First-principles data

Crystal	Space group	Method	Cell volume V [Å³]	Number of formula units Z
Mg₂SSe	P3m1	r²SCAN	194.6	2